DFT results

Calculations on Mg6NPBi2 (Fm-3m) with HSE yield a cell volume V of 794.8 Å³, a number of formula units Z of 4 and a volume per atom of 19.87 Å³. With r²SCANh, we obtain for CuTcO4 (P3121) a unit cell volume of 297.2 Å³, a number of atoms in the cell of 18 and a volume per atom of 16.51 Å³. Calculations on Y2TaN3O (Immm) with r²SCAN yield a volume of the unit cell (14 atoms) of 189.7 Å³. With GGA-PBEsol, we obtain for KBrF (I4/mmm) a unit-cell volume (12 atoms) of 281.9 Å³.